{"compound": "Cs2ReCl6", "space_group": "Fm-3m", "system": "neutral Re vacancy, 36-atom cell", "method": "DFT-HSE06", "largest local magnetic moment (spin contribution) [Bohr magnetons]": 1.311}